InPuSnBr6 (P-31c); r2SCAN+rVV10; electron density of states mass: 15 m_e; effective density of conduction states at 300 K: 1.5e+21 per cm³; distance to the next conduction band of its spin: 0.00 eV; distance to the conduction bottom of the other spin: 1.64 eV; hole mass: 1.1 m_e; hole density of states mass: 0.60 m_e
Cd4BeSe5 (I-4), Li on Be's site, in the growth that favours it most; r2SCAN+rVV10 with HSE06 band edges; formation energy with Fermi level in mid gap: 0.36 eV
Pd3PtAg3 (R-3); r2SCAN; absorption of a small sphere in water (400 to 700 nm): 19 μm²/μm³; absorption of a small sphere in water (700 to 1350 nm): 4.5 μm²/μm³
yttrium indium oxide Y₃InO (P1, No. 1); r2SCAN+rVV10; shear modulus: 30.2 GPa; Young's modulus: 77.2 GPa; Poisson ratio: 0.28; density: 5.26 g/cm³; hydrostatic bulk modulus: 55.4 GPa; universal anisotropy index: 0.73
Ba-Al compound Ba₃Al₂ (P3̄m1, No. 164); PET-OMAD-S (machine-learned potential); energy of formation: 0.0 eV/atom
Sm-Au-Sn compound SmAuSn (P6₃mc, No. 186), (0001) surface, terminated by half a layer of Sm over Sn; r2SCAN; work function: 2.7 eV
bismuth magnesium iron oxide Bi₂MgFeO₆ (R3, No. 146); HSE06; computed least direct gap: 1.20 eV; computed band gap with spin-orbit coupling: 1.04 eV
lanthanum europium aluminum oxide LaEuAl₃O₇ (P2₁, No. 4); r2SCAN; volume: 14 Å³/atom
Au-Ag-Bi compound Au₃AgBi₂ (I4/mmm, No. 139); HSE12s (remark: without LO-TO splitting); top optical phonon: 129 cm-1
indium aluminum nitride InAl₂N₃ (P3̄m1, No. 164), at 3 GPa; PBEsol (remark: without LO-TO splitting); top optical phonon: 712 cm-1
Ti3AlC4 (Pm-3m); r2SCAN; volume: 10 Å³/atom
Zr-Mo compound ZrMo₄, (100)-oriented slab, ~7 Å thick ({210} of the parent cubic lattice); HSE06; density of states within about 0.2 eV of the Fermi level: 0.639 states/eV per atom